Formula, Space group, Method, Remark, Θ_D (elastic) [K]
HgIn2PbBr4, #12, SevenNet-l3i5 (machine-learned potential), doubtful: it relaxed to a cell whose proportions differ from the given one's by over 8%, 84.68
Li6Ac2As3P, Cm, HSE06, -, 335.4
LaSc2Zn, #99, PBEsol, -, 259.9
RbK3S2, #115, PBEsol, -, 211.0
HfTiMoPd, #99, GAM, -, 341.0
Ba2SbNbO6, C2/m, PBEsol, -, 329.1
SrSnTeO6, #149, PBEsol, -, 393.6